Formula	Symmetry	System	Method	Remark	Result
BaAu2Sn2	I4/mmm	-	DFT (PBEsol)	-	lowest zone-center optical phonon frequency (negative if imaginary) 44.89 cm-1
tetragonal YPtCuAl2	I4mm	-	DFT (r2SCAN)	-	free-carrier plasma energy without interband screening 5.70 eV; minimum unscreened plasma energy over polarizations 4.73 eV; lowest plasmon energy 14.79 eV; Q_LSP (−ε′/ε″) at 633 nm 0.86; solar absorptance at zero transmittance 31 %; visible light transmittance of a 10 nm film 37 %
cubic ZnS (110)/RbDyO2 (10-14) heterointerface	-	-	r2SCAN+rVV10 with HSE06 band edges	4f levels left out	valence band offset Ev(ZnS) − Ev(RbDyO2) 0.624 eV; conduction band offset Ec(ZnS) − Ec(RbDyO2) -1.01 eV
trigonal Zn2PbAs2	P-3m1	-	DFT (r2SCAN)	-	interband transition threshold 0.62 eV; solar absorptance at zero transmittance 46 %; visible light transmittance of a 10 nm film 11 %; hyperbolic bandwidth 0.00 eV; mean interband ε″ (800–2500 nm) 4.6
tetragonal SrCa2LaPd	P4/mmm	-	DFT (r2SCAN)	-	mean Bader charge on strontium atoms 0.72 e; mean Bader charge on calcium atoms 1.15 e; mean Bader charge on lanthanum atoms -0.06 e; mean Bader charge on palladium atoms -2.96 e
monoclinic TiVO4	Cm	-	r2SCAN+U	-	bandgap pressure coefficient αP -26.3 meV/GPa; theoretical volumetric deformation potential of the energy gap 4.41 eV; theoretical direct-gap volume deformation potential aV 2.59 eV; volume scaling exponent of the magnetic moment 0.46; bulk modulus 167 GPa
tetragonal Y2Pt4Zn3Al	P-4m2	-	DFT (r2SCAN)	-	dNN(Pt–Zn) 2.46 angstrom; dNN(Pt–Al) 2.53 angstrom; dNN(Y–Zn) 3.10 angstrom
monoclinic WO3	P21/c	H interstitial (H_i)	r2SCAN with HSE06 band edges	-	(1+/0) thermodynamic transition level above the valence band edge 2.90 eV; (1+/0) thermodynamic transition level below the conduction band edge 0.00 eV
rhombohedral LaPdAuIn	R3m	-	DFT (r2SCAN)	-	occupation n_5d per Au atom 9.6; centroid of the occupied Au 5d PDOS (EF = 0) -4.85 eV; occupation n_5s per In atom 1.2; centroid of the occupied In 5s PDOS (EF = 0) -5.92 eV; occupation n_5p per In atom 2.2; centroid of the occupied In 5p PDOS (EF = 0) -2.57 eV
cubic La3YO6	Ia-3	p-type carriers	r2SCAN+SOC	-	900 K Seebeck coefficient when doped to 1e+18 carriers per cubic centimeter 762 μV/K; 900 K Seebeck coefficient when doped to 1e+19 carriers per cubic centimeter 564 μV/K; 900 K Seebeck coefficient when doped to 1e+20 carriers per cubic centimeter 367 μV/K; 900 K Seebeck coefficient when doped to 1e+21 carriers per cubic centimeter 184 μV/K
hexagonal Co3Ru	P63/mmc	-	DFT (r2SCAN)	-	free-carrier plasma energy without interband screening 4.56 eV; minimum unscreened plasma energy over polarizations 4.44 eV; Q_LSP (−ε′/ε″) at 633 nm 0.17; solar absorptance at zero transmittance 33 %; visible light transmittance of a 10 nm film 12 %; hyperbolic bandwidth 0.00 eV
tetragonal MnCoAs	P4/nmm	-	DFT (r2SCAN)	-	exothermicity of the N2 uptake reaction 1.19 eV per molecule; gravimetric N2 uptake in the first step 7.4 %
orthorhombic TbErAg2Se4	Cmm2	Er-site Zr (Zr_Er)	hybrid DFT (HSE06)	further charges may be stable; 4f levels left out	(1+/0) thermodynamic transition level above the valence band edge 1.18 eV; (1+/0) thermodynamic transition level below the conduction band edge 0.64 eV
rhombohedral Zn2In2S5	R3m	at T = 300 K	r2SCAN+rVV10	-	lattice thermal conductivity (κl) along [100] 4.1 W/m·K; κL,b 4.1 W/m·K; lattice thermal conductivity along the c axis 1.9 W/m·K
rhombohedral Ag7InF12	R-3	-	DFT (r2SCAN)	-	Ag 4d projected DOS at the Fermi level (states/eV per Ag atom) 0.72; In 5s projected DOS at the Fermi level (states/eV per In atom) 0.003; In 5p projected DOS at the Fermi level (states/eV per In atom) 0.009; F 2p projected DOS at the Fermi level (states/eV per F atom) 0.20
β-Ge3N4	P63/m	-	DFT (PBEsol)	doubtful	harmonic mean of the directional hole effective masses 5.128 m₀